Computed values

A-type praseodymium(III) oxide in P$\bar{3}$m1
functional: revPBE+D3
ΔE$_f$: -3.25 eV per atom
expt.: formation enthalpy = -432.5 kcal/mol (hexagonal, 298 K)